{"formula": "Zr5Si3(0001) (P63/mcm) on top of MnTe(0001) (P63/mmc)", "xc": "r²SCAN+rVV10", "minimum interfacial distance [Å]": 2.54, "interfacial dipole shift [eV]": -1.74}
{"formula": "Pt(111) (Fm-3m) on top of GaAsO4(01-12) (P3121)", "xc": "r²SCAN+rVV10", "minimum interfacial distance [Å]": 2.02}